Simulation summary

At the DFT-PBEsol level, Zr$_2$GeSiO$_8$ (space group No. 82) shows a conventional cell volume of 242.3 Å³ and a number of atoms in the cell of 24.